compound & symmetry & case & theory & remark & result \\
\hline
KSnO(PO4) & Pna21 & Sb on Sn's site, site 4a at 0.25 0.75 0.8 & r2SCAN with HSE06 band edges & - & PL band width W(300 K) for hole capture by the -1 state 0.77 eV \\
PrOBr (praseodymium oxide bromide) & P4/nmm, no. 129 & Mg substitutional on Pr ($\mathrm{Mg_{Pr}}$) & r2SCAN+rVV10 with HSE06 band edges & - & spectral width of the emission at T = 300 K (e⁻ capture, initial q = 0) 0.63 eV \\
ordered Cd$_{0.8}$Zn$_{0.2}$Te & R3m, no. 160 & H at an interstitial site ($\mathrm{H_{i}}$) & r2SCAN+rVV10 with HSE06 band edges & - & spectral width of the emission at T = 300 K (e⁻ capture, initial q = 0) 0.42 eV \\
B$_3$Ca$_4$KO$_9$ & Ama2, no. 40 & Be substitutional on B ($\mathrm{Be_{B}}$), at (0.25, 0.33, 0.82) on the 4b Wyckoff position & r2SCAN with HSE06 band edges & - & spectral width of the emission at T = 300 K (e⁻ capture, initial q = 0) 0.87 eV \\
sulvanite-type copper tantalum telluride & - & Te vacancy defect ($\mathrm{Vac_{Te}}$) & r2SCAN+rVV10 with HSE06 band edges & - & spectral width of the emission at T = 300 K (e⁻ capture, initial q = +1) 0.36 eV \\
BiCa$_2$GaO$_6$ & P2$_1$/c, no. 14 & Ca vacancy defect ($\mathrm{Vac_{Ca}}$) & r2SCAN with HSE06 band edges & - & spectral width of the emission at T = 300 K (e⁻ capture, initial q = -1) 0.50 eV \\
stannite CZGS & - & Ge antisite on the Zn site ($\mathrm{Ge_{Zn}}$) & r2SCAN with HSE06 band edges & further charges may be stable & spectral width of the emission at T = 300 K (e⁻ capture, initial q = +1) 0.30 eV \\
Ba$_4$Nb$_2$O$_9$ & P6$_3$/m, no. 176 & Tm substitutional on Ba ($\mathrm{Tm_{Ba}}$), Wyckoff position 4f (1/3, 2/3, 0.14) & r2SCAN with HSE06 band edges & - & PL band width W(300 K) for hole capture by the 0 state 0.68 eV \\
Mg2GeS4 & Pnma & S on Ge's site & r2SCAN with HSE06 band edges & - & spectral width of the emission at T = 300 K (e⁻ capture, initial q = +2) 0.58 eV \\
hexagonal cadmium(II) telluride & - & Cd self-interstitial ($\mathrm{Cd_{i}}$) & r2SCAN+rVV10 with HSE06 band edges & further charges may be stable & spectral width of the emission at T = 300 K (e⁻ capture, initial q = +2) 0.24 eV \\
BaMg$_2$Sb$_2$ & P-3m1, no. 164 & Sb vacancy defect ($\mathrm{Vac_{Sb}}$) & r2SCAN+rVV10 with HSE06 band edges & further charges may be stable & spectral width of the emission at T = 300 K (e⁻ capture, initial q = +2) 0.32 eV \\
Bi$_2$MgO$_4$ & C2/m, no. 12 & F substitutional on O ($\mathrm{F_{O}}$), crystallographic site 4i, (x, y, z) = (0.38, 0, 0.55) & r2SCAN with HSE06 band edges & - & PL band width W(300 K) for hole capture by the 0 state 0.60 eV \\
Al$_2$InP$_3$ & Cc, no. 9 & P vacancy defect ($\mathrm{Vac_{P}}$), Wyckoff position 4a (0.14, 0.09, 0.39) & r2SCAN with HSE06 band edges & - & PL band width W(300 K) for hole capture by the 0 state 0.35 eV \\
wurtzite CdS & P63mc & P on S's site & r2SCAN+rVV10 with HSE06 band edges & further charges may be stable & spectral width of the emission at T = 300 K (e⁻ capture, initial q = 0) 0.27 eV \\
Hg$_2$MgS$_3$ & Imm2, no. 44 & Cr substitutional on Mg ($\mathrm{Cr_{Mg}}$) & r2SCAN+rVV10 with HSE06 band edges & - & spectral width of the emission at T = 300 K (e⁻ capture, initial q = +2) 0.40 eV \\
BaN$_8$Si$_6$ & Imm2, no. 44 & N vacancy defect ($\mathrm{Vac_{N}}$), 4c lattice site at (0.22, 0, 0.54) in reduced coordinates & r2SCAN with HSE06 band edges & - & PL band width W(300 K) for hole capture by the 0 state 0.60 eV \\